* Ga2SiTe (I-42d), light: 520, lifetime: 1, gap: G0W0, bands: semilocal: G₀W₀@r2SCAN, with r2SCAN's spin-orbit correction theoretical band gap in the cell 1.43 eV